Compound	Space group	Method	Result
Ag4 Ca1 Mg2 Zn1	#166	r2SCAN meta-GGA	unit cell volume (hexagonal axes) 476.4 Å³; number of atoms in the cell 24
Be1 Cd1 Te3 Zn1	#9	HISS	unit cell volume (Z = 4) 672.4 Å³
Al4PAsSb2	P-4m2	DFT-LDA	cell volume V (8 atoms) 198.6 Å³
Sb2 Sn3	#164	r2SCAN meta-GGA	volume of the conventional unit cell (5 atoms) 153.5 Å³